Simulation summary

crystal & symmetry & theory & result \\
\hline
Sr$_2$Ag$_3$In$_4$Al & #115 & DFT-r2SCAN & energy above hull 53 meV/atom; cohesive energy 2.88 eV/atom; states at Fermi level 0.42 per eV per atom; unenhanced Sommerfeld coefficient 9.9 mJ/(mol K²); density 6.49 g/cm³ \\
V$_6$IrGa & #200 & DFT-r2SCAN & energy above hull 12 meV/atom; cohesive energy 5.16 eV/atom; states at Fermi level 0.93 per eV per atom; unenhanced Sommerfeld coefficient 17.52 mJ/(mol K²); density 8.79 g/cm³; formation energy with spin-orbit coupling -0.414 eV/atom \\